DFT results

- Ni2USi2 (P4/nmm): r2SCAN meta-GGA (remark: other calculations of this phase find no net moment) total magnetic moment per formula unit 2.15 μB
- Nb2HgPb3O9 (Cm): r2SCAN meta-GGA magnetic moment 0.00 μB/formula unit